## antifluorite Li2Te, electrons as charge carriers
HSE06 + SOC results
maximum power factor per unit relaxation time (PF/τ) at 300 K: 7.9 ×10¹⁰ W/(m K² s)
maximum power factor per unit relaxation time (PF/τ) at 600 K: 22 ×10¹⁰ W/(m K² s)
maximum power factor per unit relaxation time (PF/τ) at 900 K: 39 ×10¹⁰ W/(m K² s)

## BaAl4O7 [Pnma], neutral Ba vacancy, Ba-rich
r2SCAN results
defect formation energy: 11.09 eV

## ZnGa4As4S [R3m, no. 160], oxygen incorporated on the arsenic sublattice (O_As), site 3a: 0 0 0.95
r2SCAN with HSE06 band edges results
number of unpaired electrons (q = +1): 0.00
number of unpaired electrons (q = 0): 1
number of unpaired electrons (q = -1): 0.00

## ErNi2Ge2 [I4/mmm, no. 139]
r2SCAN results
electron–phonon coupling constant λ: 0.47
relative contribution of the three lowest phonon branches to λ: 46 %
critical temperature for superconductivity with the 4f electrons treated as nonmagnetic: 0.61 K
anisotropic superconducting T_c neglecting 4f magnetic moments: 0.72 K
McMillan T_c neglecting 4f magnetic moments: 0.71 K
Allen–Dynes T_c neglecting 4f magnetic moments: 0.72 K